{"compound": "Ti3Sb on 6H-SiC(0001)", "method": "r²SCAN with HSE06 band edges", "remark": "this method failed its lab check", "n-type Schottky barrier height [eV]": 0.75, "p-type Schottky barrier height [eV]": 2.15}